Simulation summary

| compound | space group | method | result |
|---|---|---|---|
| PtCd2K3O6 | C2/m | DFT-r2SCAN | Curie temperature 134 K; mean field temperature 211 K; Curie Weiss temperature 211 K; magnon bandwidth 175 meV |
| V4Cr3Pt | P4/mmm | DFT-r2SCAN | Curie temperature 1520 K; mean field temperature 2220 K; Curie Weiss temperature -4690 K; magnon bandwidth 831 meV |
| Ti3Te2Se2 | C2/m | DFT-r2SCAN | Curie temperature 277 K; mean field temperature 376 K; Curie Weiss temperature -190 K; magnon bandwidth 338 meV |
| PtPd6Rh | P4/mmm | DFT-r2SCAN | Curie temperature 443 K; mean field temperature 625 K; Curie Weiss temperature 508 K; magnon bandwidth 967 meV |
| FeSeCl7 | P1 | r²SCAN+U+rVV10 | Curie temperature 4.1 K; mean field temperature 7.9 K; Curie Weiss temperature -8.4 K; magnon bandwidth 0.81 meV |
| RuTiFeO6 | P-31c | DFT-r2SCAN | Curie temperature 550 K; mean field temperature 755 K; Curie Weiss temperature -665 K; spin wave stiffness 874 meV Å²; exchange stiffness 7.5 pJ/m |
| PtCo2Sc5 | I4/mcm | DFT-r2SCAN | Curie temperature 39 K; mean field temperature 165 K; Curie Weiss temperature 165 K; magnon bandwidth 223 meV |
| Ag2LaF6 | C2/m | DFT-r2SCAN | Curie temperature 35 K; mean field temperature 118 K; Curie Weiss temperature 118 K; magnon bandwidth 265 meV |
| WMgF6 | R-3 | r²SCAN+U | Curie temperature 1.3 K; mean field temperature 1.7 K; Curie Weiss temperature 1.7 K; magnon bandwidth 0.68 meV; spin wave stiffness 1.9 meV Å²; exchange stiffness 0.01 pJ/m |
| RhMoV2 | Cmcm | DFT-r2SCAN | Curie temperature 170 K; mean field temperature 199 K; Curie Weiss temperature 199 K; magnon bandwidth 277 meV |
| AgPd8 | I4/mmm | DFT-r2SCAN | Curie temperature 111 K; magnon bandwidth 466 meV |
| Ti2Sc2Ge2C | I4/mmm | DFT-r2SCAN | Curie temperature 232 K; mean field temperature 279 K; Curie Weiss temperature 279 K; magnon bandwidth 274 meV |